DFT results

formula & symmetry & functional & result \\
\hline
Al1 Cu3 Hf5 Ir2 Sn4 & Cmc2$_1$, no. 36 & r²SCAN & volume of the conventional unit cell 1120 Å³; number of formula units Z 4 \\
Cu1 In1 O6 Si2 & R3, no. 146 & HSE06 & volume of the conventional unit cell (hexagonal axes) 291.7 Å³; number of atoms in the cell 30 \\
Ce1 Ge1 Ir1 & Pnma, no. 62 & r²SCAN & volume of the conventional unit cell (12 atoms) 236.3 Å³ \\
Cr1 Nb1 O1 & P4/nmm, no. 129 & r²SCAN & volume of the conventional unit cell 70.62 Å³; number of atoms in the cell 6 \\
Heusler ScCu$_2$In & - & MACE-MPA-0 (machine-learned potential) & volume of the conventional unit cell 266.9 Å³; number of atoms in the cell 16 \\
B1 Li1 Si2 & I$\bar{4}$2d, no. 122 & PBE & volume of the conventional unit cell 424.6 Å³; number of formula units Z 8; volume per atom 13.27 Å³ \\
Ni3Au2Ag3Sn4 & P2/m & PBE & volume of the conventional unit cell (Z = 1) 219.4 Å³ \\
Ag2 Ga3 Sn1 & C2/m, no. 12 & optB88-vdW & volume of the conventional unit cell (Z = 2) 245.9 Å³ \\
ordered Mg$_{0.5}$Zn$_{0.5}$Sn$_2$O$_5$ & Amm2, no. 38 & rigid-ion Morse (force field) & volume of the conventional unit cell 413.8 Å³; number of atoms in the cell 32 \\
Al4 Cu1 Ni1 Pt2 & Cmmm, no. 65 & r²SCAN & volume of the conventional unit cell 214.0 Å³; number of formula units Z 2 \\
S2 Se5 Te1 W4 & Cm, no. 8 & optB88-vdW & volume of the conventional unit cell 514.3 Å³; number of formula units Z 2 \\
Bi1 Ca5 O2 P1 & Cm, no. 8 & PBEsol & volume of the conventional unit cell (18 atoms) 407.5 Å³ \\
Fe1 K3 O9 Te2 & P6$_3$/mmc, no. 194 & r²SCAN & volume of the conventional unit cell (30 atoms) 395.7 Å³ \\
As2 Cu1 Ni1 Sr1 & F222, no. 22 & PBE & volume of the conventional unit cell 374.1 Å³; number of atoms in the cell 20 \\
Na2CuP & Cmcm & r²SCAN & volume of the conventional unit cell (Z = 4) 310.2 Å³ \\
AlB2-type ZrB$_2$ & - & HSEsol & volume of the conventional unit cell 30.06 Å³; number of formula units Z 1 \\